First-principles data

formula, space group, method, result
Mg4Sn3, Immm, GGA-PBEsol, volume of the conventional unit cell (14 atoms) 322.9 Å³
hexagonal NiAuPd₃Al, "P6̄m2, no. 187", PET-OMat-S (machine-learned potential), unit cell volume 90.16 Å³; number of atoms in the cell 6
cubic WMo, "Fd3̄m, no. 227", LDA, unit cell volume (16 atoms) 243.7 Å³; volume per atom 15.23 Å³
tetragonal TiSn, "I4/mmm, no. 139", r²SCAN, cell volume V 173.0 Å³; number of formula units Z 4
delta-LaB₃O₆, -, r²SCAN, cell volume V 364.0 Å³; number of atoms in the cell 40
cubic Er₃Au₃Sb₄, "I4̄3d, no. 220", r²SCAN, cell volume V 949.6 Å³; number of formula units Z 4
cubic PdAl₂, "Fm3̄m, no. 225", r²SCAN, volume of the conventional unit cell (12 atoms) 205.3 Å³; volume per atom 17.11 Å³
trigonal Ti₅HfN₆, "P3̄m1, no. 164", HISS, unit cell volume 115.3 Å³; number of atoms in the cell 12
tetragonal Nb₂MoAu₂, "I4/mmm, no. 139", MACE-MPA-0 (machine-learned potential), volume of the conventional unit cell 174.0 Å³; number of formula units Z 2
WCSi, I4mm, r²SCAN, cell volume (Z = 2) 75.67 Å³
tetragonal Sr₂HfSnS₆, "P4mm, no. 99", GGA-PBEsol, conventional cell volume 257.9 Å³; number of atoms in the cell 10
Cd2TeSe, P3m1, GGA-PBEsol, unit cell volume 124.7 Å³; number of formula units Z 1; volume per atom 31.17 Å³
triclinic C₈H₇BrO₂, "P1̄, no. 2", r2SCAN+D3(BJ), unit cell volume 374.6 Å³; number of formula units Z 2
tetragonal VNbC₂, "P4/mmm, no. 123", r²SCAN, volume of the conventional unit cell 40.91 Å³; number of atoms in the cell 4; volume per atom 10.23 Å³
Cr3SeI7, P3m1, r2SCAN+rVV10, unit cell volume (Z = 1) 344.1 Å³
tetragonal Cu₂FeSnS₄, "P4̄2m, no. 111", r²SCAN, unit cell volume 157.4 Å³; number of formula units Z 1; volume per atom 19.67 Å³